| Crystal | Space group | System | Theory | Mean transverse strain ε_trans [%] |
|---|---|---|---|---|
| Ag2 Li1 S4 Sb1 | I-4 | +1% uniaxial strain along [110] | hybrid DFT (HSE06) | -0.335 |